Calculated properties

Ti2InN (R-3m, No. 166) by N12 → volume of the conventional unit cell (hexagonal axes, 12 atoms) 170.2 Å³, volume per atom 14.18 Å³
Hf2Pt2AlBi (I-42d, No. 122) by r2SCAN → volume of the conventional unit cell (Z = 4) 505.0 Å³
Ca2Mg4TeS5 (C2/m, No. 12) by r2SCAN → volume of the conventional unit cell (24 atoms) 499.9 Å³, volume per atom 20.83 Å³
Fe4Co3Ru (R-3m) by r2SCAN → volume of the conventional unit cell (hexagonal axes) 286.8 Å³, number of formula units Z 3
Sc2HfIn (P4/mmm) by WC → volume of the conventional unit cell (4 atoms) 88.35 Å³, volume per atom 22.09 Å³
Dy3Hg4Cd (P4/mmm, No. 123) by r2SCAN+rVV10 → volume of the conventional unit cell 189.4 Å³, number of atoms in the cell 8
Cd3ZnS4 (Pmm2) by PBE → volume of the conventional unit cell 195.4 Å³, number of atoms in the cell 8, volume per atom 24.43 Å³
PbLu2I2 (P-3m1) by optB86b-vdW → volume of the conventional unit cell (5 atoms) 168.9 Å³
AgCuCdSiTe4 (I-4) by mBEEF → volume of the conventional unit cell 472.0 Å³, number of formula units Z 2
TiTa4NbC6 (P3m1, No. 156) by PBEsol → volume of the conventional unit cell 129.5 Å³, number of formula units Z 1
MgWN2 (P63/mmc) by PBEsol → volume of the conventional unit cell 77.09 Å³, number of formula units Z 2
AcFePdH6 (P-6m2, No. 187) by r2SCAN → volume of the conventional unit cell (9 atoms) 89.64 Å³, volume per atom 9.960 Å³
C15 HfZn2 by vdW-DF-cx → volume of the conventional unit cell (Z = 8) 379.9 Å³
CaCdZnSe3 (P3m1, No. 156) by MACE-MPA-0 (machine-learned potential) → volume of the conventional unit cell 180.0 Å³, number of formula units Z 1
wurtzite-derived zinc silicon nitride by PET-MAD-S 1.6 (machine-learned potential) → volume of the conventional unit cell 164.5 Å³, number of atoms in the cell 16
GaInAsBi (P3m1, No. 156) by PBEsol → volume of the conventional unit cell (Z = 1) 121.9 Å³